α-Ga2O3 by AMSET without the carriers' screening of phonons (r²SCAN's bands fitted to HSE06's, with spin-orbit coupling) => relative contribution of polar optical phonons to hole scattering in the pure crystal at 600 K 99 %, p-type power factor anisotropy at 600 K (AMSET, best-axis peak over worst-axis value at the same doping) 1.6, (S²σ)_max for hole doping along the highest-PF axis (AMSET, T = 600 K) 10.4 μW/(cm K²), hole conductivity σp from AMSET (10¹⁹ holes/cm³, 600 K) 3 S/cm, μp from AMSET at 600 K and 10¹⁹ holes/cm³ 2 cm² V⁻¹ s⁻¹
chalcopyrite CdP2Si by AMSET without the carriers' screening of phonons (r²SCAN's bands fitted to HSE06's, with spin-orbit coupling) => relative contribution of polar optical phonons to hole scattering in the pure crystal at 600 K 93 %, p-type power factor anisotropy at 600 K (AMSET, best-axis peak over worst-axis value at the same doping) 1.2, (S²σ)_max for hole doping along the highest-PF axis (AMSET, T = 600 K) 36.2 μW/(cm K²), hole conductivity σp from AMSET (10¹⁹ holes/cm³, 600 K) 49 S/cm, μp from AMSET at 600 K and 10¹⁹ holes/cm³ 31 cm² V⁻¹ s⁻¹
Cd2SeTe3Zn2 in C2 by AMSET without the carriers' screening of phonons (r²SCAN's bands fitted to HSE06's, with spin-orbit coupling) => relative contribution of polar optical phonons to hole scattering in the pure crystal at 600 K 95 %, p-type power factor anisotropy at 600 K (AMSET, best-axis peak over worst-axis value at the same doping) 1.0, (S²σ)_max for hole doping along the highest-PF axis (AMSET, T = 600 K) 11.6 μW/(cm K²), hole conductivity σp from AMSET (10¹⁹ holes/cm³, 600 K) 33 S/cm, μp from AMSET at 600 K and 10¹⁹ holes/cm³ 21 cm² V⁻¹ s⁻¹